In$_2$CeAs$_2$ (space group P$\bar{3}$m1) by PBE => unit-cell volume 134.4 Å³, number of atoms in the cell 5, volume per atom 26.88 Å³
CaAlO(BO$_3$) (space group Cccm) by r2SCAN => volume of the conventional unit cell 728.0 Å³, number of formula units Z 8
SnPbTi$_2$O$_6$ (space group Amm2) by r2SCAN => conventional cell volume (Z = 2) 253.0 Å³
MgZnO2 (space group F-43m) by r2SCAN+rVV10 => unit-cell volume 750.1 Å³, number of formula units Z 16